DFT results

Compound; Symmetry; Method; Remark; Highest zone-center phonon [cm⁻¹]
MnMg3Se2Te2; R3m; PET-OMat-S+D3(BJ) (machine-learned potential); "not the ground state; without LO-TO splitting"; 315
InAg6Al intermetallic; P4/mmm; DFT (PBEsol); without LO-TO splitting; 214
TaMo2Mn intermetallic; Immm; DFT (PBEsol); without LO-TO splitting; 260
Ga5P3Sb2; R3m; DFT (r2SCAN); without LO-TO splitting; 364
LaYCuZn intermetallic; F-43m; hybrid DFT (HSE06); without LO-TO splitting; 136
Al3In2As2Sb3; R3m; DFT (PBEsol); without LO-TO splitting; 347
zinc aluminum hafnium oxide ZnAl2HfO6; R3; MACE-MPA-0 (machine-learned potential); without LO-TO splitting; 684
yttrium vanadium oxide YVO3; Imma; r2SCAN+U; "has imaginary modes; without LO-TO splitting"; 706
C4H6CaN6O8P2; P21/c; r2SCAN+rVV10; without LO-TO splitting; 3401
TiPdPb; F-43m; DFT (r2SCAN); without LO-TO splitting; 200
CsScGeS3; P21/m; r2SCAN+rVV10; without LO-TO splitting; 360
BiLaGeN2O2; P3m1; DFT (PBEsol); without LO-TO splitting; 952
GaIn2Ag3Pd3Pt3; Cmm2; PET-OMat-S (machine-learned potential); without LO-TO splitting; 188
TaAu2 intermetallic; P6/mmm; hybrid DFT (HSE06); without LO-TO splitting; 174
SnSr2O2S2; C2/m; DFT (r2SCAN); without LO-TO splitting; 609
BaRh2Ga3 intermetallic; P6/mmm; SevenNet-0 (machine-learned potential); without LO-TO splitting; 209